AgCu2HS2O10 (C2/m) by DFT-r2SCAN → energy spacing of the two uppermost valence bands 0.00 eV
Ba2V2O7 (P-1) by DFT-r2SCAN → energy spacing of the two uppermost valence bands 0.00 eV
NdTmS3 (P21/m) by DFT-r2SCAN → energy spacing of the two uppermost valence bands 0.05 eV
Sr2CaSb2 (P-3m1) by r²SCAN+rVV10 → energy spacing of the two uppermost valence bands 1.15 eV
Ag5BiO4 (P21/c) by DFT-r2SCAN → energy spacing of the two uppermost valence bands 0.00 eV
Rb3Al2H9 (P63/mmc) by DFT-r2SCAN → energy spacing of the two uppermost valence bands 0.00 eV
LaZrF7 (P21) by DFT-r2SCAN → energy spacing of the two uppermost valence bands 0.00 eV
Fr2Ni3Se4 (Fmmm) by r²SCAN+rVV10 → energy spacing of the two uppermost valence bands 0.18 eV